Computed values

| Formula | Space group | Case | Functional | Result | measured |
|---|---|---|---|---|---|
| OsSi | P213 | on the lattice of CoSi | PBE | softest optical mode frequency at q = 0 (negative if unstable) 163.9 1/cm | - |
| CaAl2Ga2 | P-3m1 | - | PBEsol | softest optical mode frequency at q = 0 (negative if unstable) 102.9 1/cm; ab-plane electron-phonon resistivity at 300 K 21.67 μΩ·cm; electron-phonon coupling parameter 0.600; conduction-electron mean free path at 300 K 6.041 nm | - |
| Sn$_{3}$Ge$_{3}$P$_{8}$ | R3, No. 146 | - | SevenNet-l3i5 (machine-learned potential) | softest optical mode frequency at q = 0 (negative if unstable) 18.22 1/cm | - |
| ZnGeN$_{2}$ | R$\bar{3}$m, No. 166 | under biaxial strain of -1.2% in the (0001) plane | PBEsol | softest optical mode frequency at q = 0 (negative if unstable) 97.97 1/cm; directionally averaged lattice thermal conductivity κ$_{L}$ at 300 K 7.628 W/mK; κ$_{L}$ (⊥ c, 300 K) 9.208 W/mK; lattice thermal conductivity in the c direction at 300 K 4.468 W/mK; Tr(κ$_{L}$)/3 at 300 K with zero isotopic mass variance 7.790 W/mK | - |
| ZrNbCN | I41md | - | PET-OMat-S (machine-learned potential) | softest optical mode frequency at q = 0 (negative if unstable) 132.2 1/cm | - |
| B2 IrAl | Pm$\bar{3}$m, No. 221 | under biaxial strain of -1.5% in the (001) plane, other dimensions fixed | PET-OMat-S (machine-learned potential) | softest optical mode frequency at q = 0 (negative if unstable) 299.2 1/cm | - |
| antifluorite Mg$_{2}$Sn | - | under biaxial strain of -1.5% in the (001) plane | optB88-vdW | softest optical mode frequency at q = 0 (negative if unstable) 197.7 1/cm | - |
| TiNb$_{2}$CN$_{2}$ | P$\bar{3}$m1, No. 164 | - | MACE-MPA-0 (machine-learned potential) | softest optical mode frequency at q = 0 (negative if unstable) 71.39 1/cm | - |
| In$_{3}$NP$_{2}$ | P3m1, No. 156 | - | PBEsol | softest optical mode frequency at q = 0 (negative if unstable) 44.94 1/cm | - |
| TiAgCuRu | P4mm, No. 99 | - | MACE-MPA-0 (machine-learned potential) | softest optical mode frequency at q = 0 (negative if unstable) 93.48 1/cm | - |
| alpha-rhombohedral B | - | under biaxial strain of -1% in the (0001) plane | PBEsol | softest optical mode frequency at q = 0 (negative if unstable) 488.4 1/cm; directionally averaged lattice thermal conductivity κ$_{L}$ at 300 K 122.1 W/mK; κ$_{L}$ (⊥ c, 300 K) 96.80 W/mK; lattice thermal conductivity in the c direction at 300 K 172.8 W/mK; Tr(κ$_{L}$)/3 at 300 K with zero isotopic mass variance 143.3 W/mK | unstrained B (rhombic): thermal conductivity = 27.4 W/(m K) (298 K); unstrained B (β, R-3m): thermal conductivity = 0.27 W/(cm K) (single crystal, 290 K, averaged over crystal directions); unstrained B (β-rhombohedral, R-3m): thermal conductivity = 0.276 W/(cm K) (polycrystal, 300 K, recommended value, high purity) |
| cubic ReO$_{3}$ | - | at p = 20 GPa | SevenNet-0 (machine-learned potential) | softest optical mode frequency at q = 0 (negative if unstable) 86.12 1/cm | - |